HISS gives a (100)-oriented intermetallic CaScTiPt2 surface (#119) (8.7 Å thin film) (remark: doubtful: it includes the strain energy of another functional's geometry) a surface energy of 1.36 J/m^2.

r2SCAN meta-GGA predicts that the (101) surface of PrNi2Ge2 (I4/mmm) (ending in half a plane of Pr over Ni) has a surface energy of 1.52 J/m^2.

r²SCAN+U predicts that the (11-1) facet of manganese tin oxide MnSnO4 (#14) has a surface energy of 1.24 J/m^2.

r2SCAN meta-GGA gives the (010) surface of TlFe2Se2 (Cmcm) (ending in Tl over Se) a surface energy of 0.18 J/m^2.

r2SCAN meta-GGA predicts that a (10-10)-oriented Zr3Ti3Ge2Si surface (#189) (6.1 Å thin film) has a surface energy of 2.28 J/m^2.

r²SCAN+rVV10 predicts that the (112) facet of hafnium platinum tin germanide Hf2Pt2SnGe (#115) has a surface energy of 2.27 J/m^2.

r2SCAN meta-GGA gives the (112) facet of yttrium nickel oxide YNiO3 (#62) a surface energy of 1.50 J/m^2.

r2SCAN meta-GGA predicts that the (001) surface of Co7Ni8Ga (P4/mmm) has a surface energy of 2.02 J/m^2.

r²SCAN+SOC gives the (101) surface of Ag5Cu4 (I4/mmm) (11.3 Å film) (remark: doubtful: it includes the strain energy of another functional's geometry) a surface energy of 1.24 J/m^2.

r²SCAN+rVV10 predicts that the (0001) facet of cobalt niobium sulfide CoNb4S8 (#194) has a surface energy of 0.66 J/m^2.

r2SCAN meta-GGA predicts that the (011) facet of zinc gallium tin arsenide ZnGaSnAs3 (#20) has a surface energy of 0.68 J/m^2.

HSE06 hybrid DFT predicts that a (001)-oriented intermetallic Ru5AuGa6 surface (#71) (19.1 Å thin film) (remark: doubtful: it includes the strain energy of another functional's geometry) has a surface energy of 2.04 J/m^2.

r²SCAN+U predicts that a (011)-oriented SrCo(CO3)2 surface (#2) (O-terminated, with O and C beneath) has a surface energy of 0.47 J/m^2.

r2SCAN meta-GGA gives the (021) facet of magnesium cobalt boride Mg2Co5B4 (#69) a surface energy of 2.32 J/m^2.

r²SCAN+U gives the (001) surface of HoFeO3 (Pnma) (ending in O over 2 O and Ho) a surface energy of 1.55 J/m^2.

r2SCAN meta-GGA gives the (103) surface of NbV2W7 (P2/m) a surface energy of 3.27 J/m^2.

r2SCAN meta-GGA gives the (011) surface of Pt2Mo-type MoNi2 (Immm) (ending in Ni over Mo) a surface energy of 3.03 J/m^2.

DFT (PBEsol) predicts that a (010)-oriented intermetallic Ti6VRh5 surface (#65) (19.3 Å thin film) has a surface energy of 2.06 J/m^2.

r²SCAN+rVV10 predicts that a (100)-oriented KMoPO5Cl surface (#129) (9.7 Å thin film) has a surface energy of 0.62 J/m^2.

r2SCAN meta-GGA predicts that a (211)-oriented intermetallic LuRh2Tl surface (#225) has a surface energy of 1.57 J/m^2.

DFT-LDA gives the (110) surface of CoPt3 (Pmmm) (8.8 Å film) (remark: doubtful: it includes the strain energy of another functional's geometry) a surface energy of 2.12 J/m^2.

r²SCAN+U gives the (11-20) facet of copper beryllium cobalt oxide CuBe3CoO5 (#186) (without spin polarization) a surface energy of 1.69 J/m^2.

r2SCAN meta-GGA predicts that a (110)-oriented intermetallic Ru2PtGa4 surface (#139) has a surface energy of 1.26 J/m^2.

r²SCAN+rVV10 gives the (10-17) surface of AgInSe2 (R-3m) a surface energy of 0.52 J/m^2.

r2SCAN meta-GGA predicts that a (11-26)-oriented Sc3ON surface (#148) has a surface energy of 1.37 J/m^2.

r2SCAN meta-GGA predicts that the (11-20) surface of Co4Ni3B3 (P63mc) has a surface energy of 2.59 J/m^2.

r²SCAN+rVV10 predicts that the (100) facet of gallium tin selenide Ga4SnSe7 (#7) has a surface energy of 0.42 J/m^2.

r²SCAN+rVV10 gives a (110)-oriented Hg2SSe surface (#122) (12.7 Å thin film) a surface energy of 0.32 J/m^2.

r2SCAN meta-GGA predicts that the (11-21) facet of calcium rhodium boride CaRh3B2 (#191) has a surface energy of 1.89 J/m^2.

r²SCAN+SOC predicts that the (100) surface of Ta2WTiC4 (I-4m2) (6.6 Å film) (remark: doubtful: it includes the strain energy of another functional's geometry) has a surface energy of 1.59 J/m^2.

r2SCAN meta-GGA predicts that a (010)-oriented intermetallic Zr5Rh surface (#63) has a surface energy of 1.80 J/m^2.

r2SCAN meta-GGA gives a (111)-oriented chalcopyrite ZnGeSb2 surface (remark: may be polar) a surface energy of 0.63 J/m^2.